Q: What does PET-OMat-S (machine-learned potential) give for LaBrCl2 [Pm]?
A: The unit cell volume is 230.6 Å³ and the number of atoms in the cell is 8.

Q: What does HSEsol give for indium gold cobalt antimonide (In3Au2Co2Sb3) [P3m1]?
A: The unit cell volume is 201.0 Å³ and the number of formula units Z is 1.

Q: What does PBEsol give for the Mg-Sc-Pt-Ga compound MgScPt2Ga2 [P-3m1]?
A: The unit cell volume (6 atoms) is 98.49 Å³ and the volume per atom is 16.42 Å³.

Q: What does r2SCAN+rVV10 give for RuV2O7 [Fmmm]?
A: The unit cell volume is 548.8 Å³ and the number of formula units Z is 4.

Task: estimate the PET-MAD-S 1.6 (machine-learned potential) result for mercury telluride (HgTe) [F-43m].
Answer: unit cell volume (Z = 4) 284.8 Å³

Q: What does HISS+SOC give for YFeRuAsP [C2]?
A: The unit cell volume is 151.9 Å³ and the number of formula units Z is 2.

Q: What does MACE-MPA-0 (machine-learned potential) give for cuprite (cuprous oxide)?
A: The unit cell volume (6 atoms) is 79.05 Å³.

Task: estimate the GFN1-xTB (tight binding) result for Ga4Al3PAs6 [R3m].
Answer: unit cell volume (hexagonal axes) 957.2 Å³, number of formula units Z 3 and volume per atom 22.79 Å³

Task: estimate the r2SCAN+rVV10 result for C14H11CsO4 [C2/c].
Answer: unit cell volume (120 atoms) 1316 Å³ and volume per atom 10.97 Å³

Q: What does PBEsol give for the Lu-Co-Tl-Ga compound Lu4Co4Tl3Ga [Pmm2]?
A: The unit cell volume is 227.2 Å³ and the number of formula units Z is 1.

Q: What does r2SCAN give for MgZn(SO4)2 [P2_1/c]?
A: The unit cell volume is 274.1 Å³ and the number of formula units Z is 2.

Q: What does r2SCAN+rVV10 give for rubidium yttrium neptunium telluride (Rb2YNpTe4) [P2/m]?
A: The unit cell volume is 302.6 Å³ and the number of atoms in the cell is 8.